r2SCAN+U predicts that MnMg3O4 in Cmmm (temperature: 300) (remark: without scattering by spins) has a lattice thermal conductivity along the most conductive direction at room temperature (BTE, r2SCAN+U) of 22.07 W m⁻¹ K⁻¹, a directionally averaged isotopically pure lattice thermal conductivity κ_lat at room temperature from the Boltzmann transport equation with r²SCAN+U of 20.02 W m⁻¹ K⁻¹, a BTE-calculated LTC along the a axis at room temperature using r2SCAN+U of 17.02 W m⁻¹ K⁻¹, a b-axis κL at room temperature from the phonon BTE with r2SCAN+U of 19.05 W m⁻¹ K⁻¹ and a κL along c at room temperature (r2SCAN+U, phonon BTE) of 22.07 W m⁻¹ K⁻¹.